W₃Mn₂₀C₆ (R3̄m, No. 166) by r2SCAN (remark: the magnetic order is undecided) → net moment per formula unit 0.00 μB
SrNb₂Se₄ (Pbcm, No. 57) by r2SCAN → net moment per formula unit 0.00 μB
Ag₃Cd₂PuO₆ (C2/m, No. 12) by r2SCAN+U → net moment per formula unit 0.00 μB
CsFeF₆ (R3̄m, No. 166) by HSE06 (remark: another spin order may be lower) → net moment per formula unit 3.00 μB